DFT results

| crystal | space group | system | method | remark | photon energy at α = 1 × 10⁴ cm⁻¹ [eV] |
|---|---|---|---|---|---|
| Zn4Ga2Te5 | I4_1/amd, no. 141 | gap: HSE06, wavelength: 918, thickness: 500 | r2SCAN+rVV10 with independent particles and HSE06's gap, where absorption reaches 1 per μm | 0.80 eV above the gap | 1.43 |
| Li2Ba2Mg2Al2GeSiN8 | P-4, no. 81 | gap: HSE06, wavelength: 589, thickness: 500 | r2SCAN with independent particles and HSE06's gap, where absorption reaches 1 per μm | by direct transitions alone, 0.34 eV above the indirect gap | 3.84 |